Simulation summary

crystal & symmetry & case & theory & remark & interaction energy of the pair (negative for attraction) [eV] \\
\hline
Ti16Cu2Ag9 & Fmm2 & middle pair & MACE-MPA-0 (machine-learned potential) & - & -0.118 \\
Sn2Pb19S15Se6 & P1 & close pair & r2SCAN meta-GGA & doubtful: it includes the strain energy of another functional's geometry & -0.047 \\
Sn$_{2}$Cd$_{2}$Ag$_{4}$Te$_{7}$Se & Cm, monoclinic & middle pair & r2SCAN meta-GGA & - & 0.000 \\